Within DFT (r2SCAN), FeNi6Pt12 (space group R-3) is found to have an energy above hull of 49 meV/atom, a cohesive energy of 5.43 eV/atom, a states at Fermi level of 0.91 per eV per atom, an unenhanced Sommerfeld coefficient of 40.9 mJ/(mol K²), a density of 17.27 g/cm³ and a formation energy with spin-orbit coupling of -0.114 eV/atom.
Within DFT (r2SCAN), SrPd3Ga4 (space group P4/mmm) is found to have an energy above hull of 99 meV/atom, a cohesive energy of 3.78 eV/atom, a states at Fermi level of 0.40 per eV per atom, an unenhanced Sommerfeld coefficient of 7.44 mJ/(mol K²) and a density of 7.43 g/cm³.
Within DFT (r2SCAN), ordered Zr0.2Ti0.8Rh (space group P4/mmm) is found to have an energy above hull of 35 meV/atom, a cohesive energy of 5.97 eV/atom, a states at Fermi level of 0.96 per eV per atom, an unenhanced Sommerfeld coefficient of 4.54 mJ/(mol K²) and a density of 8.64 g/cm³.
Y3Zr2Sb3 (space group P63/mcm) was studied in r²SCAN+rVV10, where its energy above hull equals 31 meV/atom, its cohesive energy equals 5.22 eV/atom, its states at Fermi level equals 0.52 per eV per atom, its unenhanced Sommerfeld coefficient equals 9.76 mJ/(mol K²), its density equals 6.76 g/cm³ and its formation energy with spin-orbit coupling equals -1.049 eV/atom.
Within DFT (r2SCAN), Ti3Ta3N (space group Fd-3m) is found to have an energy above hull of 321 meV/atom, a cohesive energy of 6.41 eV/atom, a states at Fermi level of 0.95 per eV per atom, an unenhanced Sommerfeld coefficient of 15.75 mJ/(mol K²), a density of 10.62 g/cm³ and a formation energy with spin-orbit coupling of -0.309 eV/atom.
HfZrGe2 (space group Pmc21) was studied in DFT (r2SCAN), where its energy above hull equals 15 meV/atom, its cohesive energy equals 5.73 eV/atom, its states at Fermi level equals 0.17 per eV per atom, its unenhanced Sommerfeld coefficient equals 1.56 mJ/(mol K²), its density equals 9.33 g/cm³ and its formation energy with spin-orbit coupling equals -0.783 eV/atom.
MgZr3N (space group Pm-3m) was studied in DFT (r2SCAN), where its energy above hull equals 34 meV/atom, its cohesive energy equals 5.52 eV/atom, its states at Fermi level equals 0.46 per eV per atom, its unenhanced Sommerfeld coefficient equals 5.45 mJ/(mol K²) and its density equals 5.62 g/cm³.
Hf2GaN (space group R3m) was studied in DFT (r2SCAN), where its energy above hull equals 67 meV/atom, its cohesive energy equals 6.28 eV/atom, its states at Fermi level equals 0.31 per eV per atom, its unenhanced Sommerfeld coefficient equals 2.92 mJ/(mol K²), its density equals 11.86 g/cm³ and its formation energy with spin-orbit coupling equals -1.194 eV/atom.
La2TaMoN5 (space group P21) was studied in DFT (r2SCAN), where its energy above hull equals 100 meV/atom, its cohesive energy equals 6.33 eV/atom, its states at Fermi level equals 0.11 per eV per atom, its unenhanced Sommerfeld coefficient equals 2.43 mJ/(mol K²), its density equals 8.08 g/cm³ and its formation energy with spin-orbit coupling equals -1.286 eV/atom.
Within r²SCAN+rVV10, Sn4SbTe5 (space group I4/m) is found to have an energy above hull of 53 meV/atom, a cohesive energy of 3.11 eV/atom, a states at Fermi level of 0.47 per eV per atom, an unenhanced Sommerfeld coefficient of 11.0 mJ/(mol K²), a density of 6.52 g/cm³ and a formation energy with spin-orbit coupling of -0.187 eV/atom.
Within DFT (r2SCAN), Rb4Au7Sn2 (space group R-3m) is found to have an energy above hull of 0.0 meV/atom, a cohesive energy of 2.96 eV/atom, a states at Fermi level of 0.25 per eV per atom, an unenhanced Sommerfeld coefficient of 7.7 mJ/(mol K²), a density of 8.22 g/cm³ and a formation energy with spin-orbit coupling of -0.379 eV/atom.
Y3Au7Si4 (space group C2/m) was studied in DFT (r2SCAN), where its energy above hull equals 27 meV/atom, its cohesive energy equals 4.56 eV/atom, its states at Fermi level equals 0.28 per eV per atom, its unenhanced Sommerfeld coefficient equals 9.4 mJ/(mol K²), its density equals 11.18 g/cm³ and its formation energy with spin-orbit coupling equals -0.658 eV/atom.
Ti4Ta2In3C3 (space group C2/c) was studied in DFT (r2SCAN), where its energy above hull equals 0.0 meV/atom, its cohesive energy equals 6.11 eV/atom, its states at Fermi level equals 0.43 per eV per atom, its unenhanced Sommerfeld coefficient equals 12.0 mJ/(mol K²), its density equals 8.51 g/cm³ and its formation energy with spin-orbit coupling equals -0.716 eV/atom.
BaCaN (space group R3m) was studied in r²SCAN+rVV10, where its energy above hull equals 49 meV/atom, its cohesive energy equals 3.81 eV/atom, its states at Fermi level equals 0.33 per eV per atom, its unenhanced Sommerfeld coefficient equals 2.37 mJ/(mol K²) and its density equals 3.71 g/cm³.
Within DFT (r2SCAN), Ba2Pd4PtSb3 (space group P-4m2) is found to have an energy above hull of 69 meV/atom, a cohesive energy of 4.14 eV/atom, a states at Fermi level of 0.57 per eV per atom, an unenhanced Sommerfeld coefficient of 13.4 mJ/(mol K²), a density of 8.89 g/cm³ and a formation energy with spin-orbit coupling of -0.744 eV/atom.
Ir2PdZn8 (space group Cmmm) was studied in DFT (r2SCAN), where its energy above hull equals 95 meV/atom, its cohesive energy equals 2.97 eV/atom, its states at Fermi level equals 0.38 per eV per atom, its unenhanced Sommerfeld coefficient equals 9.9 mJ/(mol K²), its density equals 10.32 g/cm³ and its formation energy with spin-orbit coupling equals -0.223 eV/atom.